Crystal  Space group  Functional  Result
Cs2SeBr6 (cesium hexabromoselenate(IV))  No. 225  r²SCAN+rVV10  electrons per atom (filled shells, Cs 5p) 6.0; band centre from the valence band top (filled shells, Cs 5p) -6.37 eV; electrons per atom (filled shells, Se 4p) 3.2; electrons per atom (filled shells, Br 4p) 5.4; band centre from the valence band top (filled shells, Br 4p) -1.16 eV
Na3In3GeI8  No. 166  r²SCAN+rVV10  electrons per atom (filled shells, In 5s) 2.0; band centre from the valence band top (filled shells, In 5s) -2.98 eV; electrons per atom (filled shells, In 5p) 0.9; electrons per atom (filled shells, Ge 4s) 2.0; band centre from the valence band top (filled shells, Ge 4s) -7.07 eV; electrons per atom (filled shells, Ge 4p) 1.8
AgNiPdF6  P42nm  r²SCAN+U  electrons per atom (filled shells, F 2p) 5.7; band centre from the Fermi level (filled shells, F 2p) -4.28 eV
Ti5Rh4Au  Pmmm  r²SCAN  electrons per atom (filled shells, Ti 3d) 2.8; band centre from the Fermi level (filled shells, Ti 3d) -2.34 eV; electrons per atom (filled shells, Rh 4d) 8.3; band centre from the Fermi level (filled shells, Rh 4d) -3.40 eV; electrons per atom (filled shells, Au 5d) 9.6; band centre from the Fermi level (filled shells, Au 5d) -5.31 eV
potassium manganese uranium selenide K2MnU2Se6  No. 12  r²SCAN+rVV10  electrons per atom (filled shells, K 3p) 6.0; band centre from the Fermi level (filled shells, K 3p) -14.47 eV; electrons per atom (filled shells, Mn 3d) 5.3; band centre from the Fermi level (filled shells, Mn 3d) -3.66 eV; electrons per atom (filled shells, U 6d) 2.4; electrons per atom (filled shells, U 5f) 2.9
vanadium ruthenium germanide V3Ru4Ge  No. 166  r²SCAN  electrons per atom (filled shells, V 3d) 3.8; band centre from the Fermi level (filled shells, V 3d) -2.74 eV; electrons per atom (filled shells, Ru 4d) 7.4; band centre from the Fermi level (filled shells, Ru 4d) -3.48 eV; electrons per atom (filled shells, Ge 4s) 1.3; band centre from the Fermi level (filled shells, Ge 4s) -10.43 eV
Cs3KCd2Cl8  P-3m1  r²SCAN+rVV10  electrons per atom (filled shells, Cl 3p) 5.7; band centre from the valence band top (filled shells, Cl 3p) -0.83 eV
lanthanum zinc gallium silicide La2Zn4Ga3Si  No. 115  r²SCAN  electrons per atom (filled shells, La 5d) 2.4; band centre from the Fermi level (filled shells, La 5d) -2.52 eV; electrons per atom (filled shells, La 4f) 0.2; band centre from the Fermi level (filled shells, La 4f) -1.64 eV; electrons per atom (filled shells, Zn 3d) 9.9; band centre from the Fermi level (filled shells, Zn 3d) -7.67 eV
Ag-Au-In compound Ag2Au8In3  No. 12  r²SCAN  electrons per atom (filled shells, Ag 4d) 9.8; band centre from the Fermi level (filled shells, Ag 4d) -4.79 eV; electrons per atom (filled shells, Au 5d) 9.7; band centre from the Fermi level (filled shells, Au 5d) -4.49 eV; electrons per atom (filled shells, In 5s) 1.4; band centre from the Fermi level (filled shells, In 5s) -5.72 eV
strontium uranium hafnium sulfide SrUHfS6  No. 163  r²SCAN+rVV10  electrons per atom (filled shells, U 6d) 2.9; electrons per atom (filled shells, U 5f) 2.8; band centre from the valence band top (filled shells, U 5f) -1.00 eV; electrons per atom (filled shells, Hf 5d) 2.6; electrons per atom (filled shells, S 3p) 4.6; band centre from the valence band top (filled shells, S 3p) -1.70 eV
CsCmPo2  No. 166  r²SCAN+rVV10  electrons per atom (filled shells, Po 6p) 4.7; band centre from the valence band top (filled shells, Po 6p) -1.56 eV
strontium titanium molybdenum oxide Sr5Ti4MoO15  No. 65  r²SCAN+U  electrons per atom (filled shells, Ti 3d) 1.9; band centre from the Fermi level (filled shells, Ti 3d) -5.04 eV; electrons per atom (filled shells, Mo 4d) 3.8; band centre from the Fermi level (filled shells, Mo 4d) -4.66 eV; electrons per atom (filled shells, O 2p) 5.1; band centre from the Fermi level (filled shells, O 2p) -4.11 eV
Ti-Cr-Ni compound TiCr2Ni9  No. 123  r²SCAN  electrons per atom (filled shells, Ti 3d) 3.0; band centre from the Fermi level (filled shells, Ti 3d) -2.82 eV; electrons per atom (filled shells, Cr 3d) 5.1; band centre from the Fermi level (filled shells, Cr 3d) -2.36 eV; electrons per atom (filled shells, Ni 3d) 8.8; band centre from the Fermi level (filled shells, Ni 3d) -2.12 eV
Hf-Ti-Mo-Rh compound HfTiMoRh  No. 216  r²SCAN  electrons per atom (filled shells, Hf 5d) 3.0; band centre from the Fermi level (filled shells, Hf 5d) -2.20 eV; electrons per atom (filled shells, Ti 3d) 2.7; band centre from the Fermi level (filled shells, Ti 3d) -1.63 eV; electrons per atom (filled shells, Mo 4d) 5.6; band centre from the Fermi level (filled shells, Mo 4d) -1.36 eV
gadolinium gold oxide GdAu2O4  No. 15  r²SCAN  electrons per atom (filled shells, Gd 5d) 1.1; band centre from the valence band top (filled shells, Gd 5d) -4.54 eV; electrons per atom (filled shells, Gd 4f) 7.1; band centre from the valence band top (filled shells, Gd 4f) -4.12 eV; electrons per atom (filled shells, Au 5d) 9.0; band centre from the valence band top (filled shells, Au 5d) -4.57 eV
yttrium iron nickel boride Y2Fe5Ni3B2  No. 183  r²SCAN  electrons per atom (filled shells, Y 4d) 2.2; band centre from the Fermi level (filled shells, Y 4d) -2.69 eV; electrons per atom (filled shells, Fe 3d) 6.7; band centre from the Fermi level (filled shells, Fe 3d) -2.69 eV; electrons per atom (filled shells, Ni 3d) 8.8; band centre from the Fermi level (filled shells, Ni 3d) -2.48 eV